First-principles data

1. PrCrB4 [Pbam], (100) surface, ending in B over B and PrCrB: r²SCAN work function 3.99 eV
2. Ni2V2O7 (nickel vanadium oxide) [No. 15]: PBEsol (remark: not the ground state) formation energy -1.74 eV/atom
3. MnBr2 (manganese bromide) [No. 12]: r²SCAN+D3(BJ) hole mass (harmonic mean over directions) 1.028 m_e, largest spin moment on one atom 4.596 μB [lab value: MnBr2 (trigonal, P-3m1): ordered moment = 5 μB (for Mn, 1.35 K)]
4. MnRhSb6 [C2/m]: r²SCAN+rVV10 log moment slope with log volume 1.72, hydrostatic bulk modulus 67.2 GPa